First-principles data

Formula, Space group, Functional, Remark, Result
Cr1 O6 Sr2 W1, "I4/mmm, tetragonal", r²SCAN+U, -, conventional cell volume 243.2 Å³; number of formula units Z 2; volume per atom 12.16 Å³
Hf2Ti2O, P4/mmm, PBEsol, -, unit cell volume (5 atoms) 78.18 Å³
H6 K2 Nb1, "P-62m, hexagonal", r2SCAN, -, unit cell volume (Z = 1) 108.8 Å³
Ga2Sn2O7, C2/c, HSE06, -, volume of the conventional unit cell 598.0 Å³; number of atoms in the cell 44
Cd4HgZnS6, Cm, SevenNet-0 (machine-learned potential), -, unit cell volume 607.7 Å³; number of formula units Z 2
F6 Mg1 Pb1, "R-3, rhombohedral", r²SCAN+rVV10, -, "cell volume V (hexagonal axes, 24 atoms) 314.4 Å³"
NaCu4F8, C2/m, r2SCAN, -, cell volume V (26 atoms) 370.0 Å³; volume per atom 14.23 Å³
Ag4 S4 Ti1, "I-42m, tetragonal", LDA, doubtful: it relaxed to a cell whose proportions differ from the given one's by over 8%, unit cell volume (18 atoms) 340.5 Å³; volume per atom 18.92 Å³
Ba4 O8 Sc3, "I4/mmm, tetragonal", r2SCAN, -, cell volume 506.4 Å³; number of atoms in the cell 30; volume per atom 16.88 Å³
hcp scandium, -, SCAN, -, volume of the unit cell (2 atoms) 49.74 Å³
Mo1 Re1 S4, "P-6m2, hexagonal", rVV10, -, unit-cell volume (6 atoms) 111.0 Å³
Co1 Mn3 Mo1 N5, "P6_3mc, hexagonal", r2SCAN, -, unit cell volume 184.6 Å³; number of formula units Z 2
fcc Ar, Fm-3m, HSE06+D3, -, unit cell volume (4 atoms) 170.6 Å³
Al1 Mo5 Pt1 Ti1, "Pmm2, orthorhombic", r2SCAN, -, unit-cell volume (Z = 1) 123.1 Å³
In3Ga2, I4/mmm, PBE, -, unit cell volume (10 atoms) 241.3 Å³
Al1 Rh1 U1, "P-62m, hexagonal", r2SCAN, -, unit cell volume (9 atoms) 170.1 Å³; volume per atom 18.90 Å³
TiAs, P63/mmc, r²SCAN-L, -, unit cell volume 139.1 Å³; number of atoms in the cell 8
Ga6 In1 P4 Sb3, "Cm, monoclinic", PBEsol, -, conventional cell volume (28 atoms) 674.0 Å³
Ba2CaB2Se4S2, P-1, PBEsol, -, unit-cell volume (Z = 1) 278.8 Å³
Cr1 O2 Sr1, "P4/mmm, tetragonal", r2SCAN, -, volume of the conventional unit cell 54.12 Å³; number of formula units Z 1; volume per atom 13.53 Å³
Ag3Ga2AlSeS5, P1, PET-OMat-S (machine-learned potential), -, unit cell volume 540.4 Å³; number of atoms in the cell 24
Co8 Mn4 Sb1 Sn3, "Pm-3m, cubic", r2SCAN, -, conventional cell volume (16 atoms) 210.7 Å³; volume per atom 13.17 Å³
K3 Na1 Nb4 O12, "Im-3m, cubic", PBEsol, -, unit cell volume 502.5 Å³; number of formula units Z 2; volume per atom 12.56 Å³
Li5 Nb1 O5, "C2/m, monoclinic", vdW-DF2, -, cell volume V 224.9 Å³; number of formula units Z 2